Task: estimate the the study of adsorption in HSE06 (starting from r2SCAN's structures) result for the (111) surface of CaIr2B2 (Fddd) (slab: large).
Answer: adsorption energy of S by HSE06 -2.27 eV